Simulation summary

1. TaTiBa2O6 (Fm-3m): PBEsol net magnetic moment 0.00 μB per formula unit
2. InS2 (C2/m): optB86b-vdW total magnetic moment 0.00 μB/formula unit
3. Ti5PtBa6O18 (P3m1): r2SCAN total spin moment 0.00 μB/formula unit
4. Fe2PbS3 (Cmcm): PBEsol (remark: another spin order may be lower) net moment m per formula unit 1.79 Bohr magnetons
5. AlMnTeO6 (C2/c): r2SCAN+U net magnetic moment 4.00 μB/formula unit
6. CuLi2O2 (P21/c): r2SCAN+rVV10 net magnetic moment 0.00 μB per formula unit
7. V3NaO8 (P2/c): r2SCAN+U total magnetic moment per formula unit 0.00 μB
8. CrBa3O6 (Cmc21): r2SCAN+U magnetic moment per formula unit 0.00 μB